the interface between Mg₂La and Si(111) was studied in r2SCAN with HSE06 band edges (remark: this method failed its lab check), where its electron barrier height equals 0.34 eV and its hole barrier height equals 0.78 eV.
the interface between PdBi₂ and AlSb(001) was studied in r2SCAN with HSE06 band edges (remark: this method failed its lab check), where its electron barrier height equals 1.03 eV and its hole barrier height equals 0.54 eV.
Within r2SCAN+rVV10 with HSE06 band edges, Ir(111) on Sn-ended SrSnO3(010) (orthorhombic perovskite structure) is found to have an electron barrier height of 1.41 eV.
Ni(111) bonded to ZnTiO₃(0001) (ilmenite structure) was studied in r2SCAN+rVV10 with HSE06 band edges, where its electron barrier height equals 2.03 eV.